vdW-DF3-opt1 run on cubic CuPdSnZr [F-43m, No. 216] finished: unit cell volume = 272.7 Å³, number of atoms in the cell = 16
PET-OMat-S (machine-learned potential) run on In3GaBAs5 [R3m] finished: unit cell volume (hexagonal axes, Z = 3) = 758.7 Å³, volume per atom = 25.29 Å³
r2SCAN run on PrRuSi [P4/nmm] finished: unit cell volume = 126.2 Å³, number of atoms in the cell = 6, volume per atom = 21.03 Å³
SevenNet-0 (machine-learned potential) run on tetragonal BaMgSe4Ti [P4/nbm, No. 125] finished: unit cell volume = 450.5 Å³, number of atoms in the cell = 14
HSE06 run on trigonal Cd2SSe3Zn2 [P3m1, No. 156] finished: unit cell volume (8 atoms) = 201.3 Å³
HSE06 run on zinc(II) selenide (ZnSe) finished: unit cell volume (8 atoms) = 185.4 Å³, volume per atom = 23.18 Å³
r2SCAN+rVV10 run on Sr24As28Te27 [Pm] finished: unit cell volume (Z = 1) = 2549 Å³
r2SCAN run on orthorhombic Cu2LiSn [Pmmn, No. 59] finished: unit cell volume (8 atoms) = 116.2 Å³